Simulation summary

Q: What does r²SCAN+rVV10 give for ordered In0.5Ga0.5Se0.5S0.5 in #164 (at 600 K)?
A: The median velocity of phonons carrying heat along the best-conducting direction is 1.6 km s⁻¹ and the median lifetime of phonons carrying heat along the best-conducting direction is 15 ps.

Q: What does r²SCAN+rVV10 give for GaSe in C2/m (at 600 K)?
A: The median vg (heat carriers, lowest-κ direction) is 0.86 km s⁻¹ and the median lifetime of heat-carrying phonons along the direction of lowest thermal conductivity is 29 ps.

Q: What does r2SCAN give for O9P2Th2 in #64 (at 300 K)?
A: The median group velocity vg of the heat carriers is 2.3 km s⁻¹ and the thermal-conductivity-weighted median phonon lifetime is 7.9 ps.

Task: estimate the r²SCAN+rVV10 result for Cu2WSe4 (copper tungsten selenide) in #121 (at 600 K).
Answer: median vg (heat carriers, lowest-κ direction) 1.1 km s⁻¹ and median lifetime of heat-carrying phonons along the direction of lowest thermal conductivity 22 ps

Task: estimate the r2SCAN result for YWN3 in P21/m (at 600 K).
Answer: median vg (heat carriers, lowest-κ direction) 2.1 km s⁻¹ and median lifetime of heat-carrying phonons along the direction of lowest thermal conductivity 5.5 ps

Q: What does r²SCAN+rVV10 give for AgAsGa2Se2 in #119 (at 300 K)?
A: The median velocity of phonons carrying heat along the best-conducting direction is 1.5 km s⁻¹ and the median lifetime of phonons carrying heat along the best-conducting direction is 5.1 ps.